DFT results

[r²SCAN] TlBiHfTiO6 in R3m, No. 160: unit cell volume (hexagonal axes) = 417.0 Å³, number of atoms in the cell = 30